Crystal & Space group & Functional & Remark & Result \\
\hline
monoclinic Cu2HgSnTe2S2 & C2, no. 5 & r2SCAN+SOC & The undoped crystal's own electrons and holes change the coefficient by 10 μV/K or more up to 10¹⁹ per cm³ at 300 K, up to 10²⁰ at 600 K and up to 10²⁰ at 900 K, and the second set's often at heavier doping and lower temperature too. Those values, of which some even have their sign reversed, hang on the gap, and on giving electrons and holes the same relaxation time. r2SCAN usually makes a gap too narrow. HSE06 gives these bands a gap of 0.51 eV & intrinsic S(300 K) along the σ_max axis -58 uV/K; intrinsic S(600 K) along the σ_max axis -98 uV/K; intrinsic S(900 K) along the σ_max axis -82 uV/K; intrinsic Seebeck coefficient along the second most conductive axis at 300 K -91 uV/K; intrinsic Seebeck coefficient along the second most conductive axis at 600 K -72 uV/K; intrinsic Seebeck coefficient along the second most conductive axis at 900 K -118 uV/K \\
trigonal Cd5Te4Se & P3m1, no. 156 & HSE06+SOC & - & undoped a-axis Seebeck coefficient at 600 K -369 uV/K; undoped a-axis Seebeck coefficient at 900 K -283 uV/K \\
orthorhombic Nb5Ga13 & Cmmm, no. 65 & r2SCAN+SOC & The undoped crystal's own electrons and holes change the coefficient by 10 μV/K or more up to 10²¹ per cm³ at 300 K, up to 10²¹ at 600 K and up to 10²¹ at 900 K, and the second set's often at heavier doping and lower temperature too. Those values hang on the overlap, and on giving electrons and holes the same relaxation time. HSE06 gives these bands no gap & Seebeck coefficient S of the undoped material at 300 K 11 uV/K; Seebeck coefficient S of the undoped material at 600 K 22 uV/K; Seebeck coefficient S of the undoped material at 900 K 32 uV/K \\
CuRhS2 & R-3m & HSE06+SOC & - & Seebeck coefficient S of the undoped material at 900 K -556 uV/K \\
orthorhombic Sr2Si & - & r2SCAN+SOC & The undoped crystal's own electrons and holes change the coefficient by 10 μV/K or more up to 10¹⁸ per cm³ at 600 K and up to 10¹⁹ at 900 K, and the second set's often at heavier doping and lower temperature too. Those values, of which some even have their sign reversed, hang on the gap, and on giving electrons and holes the same relaxation time. r2SCAN usually makes a gap too narrow & Seebeck coefficient S of the undoped material at 600 K -284 uV/K; Seebeck coefficient S of the undoped material at 900 K -250 uV/K \\
monoclinic Zn2Si2SbAs3 & C2, no. 5 & HSE06+SOC & - & Seebeck coefficient S of the undoped material at 900 K -202 uV/K \\
rhombohedral PbSb2Te4 & R-3m, no. 166 & r2SCAN+SOC & The undoped crystal's own electrons and holes change the coefficient by 10 μV/K or more up to 10¹⁸ per cm³ at 300 K, up to 10¹⁹ at 600 K and up to 10²⁰ at 900 K, and the second set's often at heavier doping and lower temperature too. Those values hang on the gap, and on giving electrons and holes the same relaxation time. r2SCAN usually makes a gap too narrow. HSE06 gives these bands a gap of 0.12 eV & Seebeck coefficient S of the undoped material at 300 K -24 uV/K; Seebeck coefficient S of the undoped material at 600 K 8 uV/K; Seebeck coefficient S of the undoped material at 900 K 11 uV/K \\
orthorhombic Hf3PN6 & Cmc21, no. 36 & r2SCAN+SOC & The undoped crystal's own electrons and holes change the coefficient by 10 μV/K or more up to 10²¹ per cm³ at 300 K, up to 10²¹ at 600 K and up to 10²¹ at 900 K, and the second set's often at heavier doping and lower temperature too. Those values, of which some even have their sign reversed, hang on the overlap, and on giving electrons and holes the same relaxation time. r2SCAN can close a real gap. HSE06 gives these bands no gap & intrinsic Scc(300 K) -2 uV/K; intrinsic Scc(600 K) -5 uV/K; intrinsic Scc(900 K) -7 uV/K \\
tetragonal BaInGeF & P4/nmm, no. 129 & HSE06+SOC & - & undoped a-axis Seebeck coefficient at 600 K 5 uV/K; undoped a-axis Seebeck coefficient at 900 K 14 uV/K \\
CaGe2 & P63mc & HSE06+SOC & - & undoped a-axis Seebeck coefficient at 300 K -45 uV/K; undoped a-axis Seebeck coefficient at 600 K -80 uV/K; undoped a-axis Seebeck coefficient at 900 K -101 uV/K; intrinsic Scc(300 K) -9 uV/K; intrinsic Scc(600 K) -11 uV/K; intrinsic Scc(900 K) -6 uV/K \\
tetragonal Cd4ZnO5 & I4, no. 79 & r2SCAN+SOC & The undoped crystal's own electrons and holes change the coefficient by 10 μV/K or more up to 10¹⁹ per cm³ at 300 K, up to 10²⁰ at 600 K and up to 10²⁰ at 900 K, and the second set's often at heavier doping and lower temperature too. Those values, of which some even have their sign reversed, hang on the gap, and on giving electrons and holes the same relaxation time. r2SCAN usually makes a gap too narrow. HSE06 gives these bands a gap of 1.05 eV & undoped a-axis Seebeck coefficient at 300 K -168 uV/K; undoped a-axis Seebeck coefficient at 600 K -87 uV/K; undoped a-axis Seebeck coefficient at 900 K -67 uV/K; intrinsic Scc(300 K) -263 uV/K; intrinsic Scc(600 K) -98 uV/K; intrinsic Scc(900 K) -60 uV/K \\
trigonal WMoS4 & P-3m1, no. 164 & HSE06+SOC & - & undoped a-axis Seebeck coefficient at 900 K -99 uV/K \\